Computed values

| formula | space group | method | volume of the unit cell [Å³] | number of formula units Z |
|---|---|---|---|---|
| Nb2VC3 | P-3m1 | HSE | 61.61 | 1 |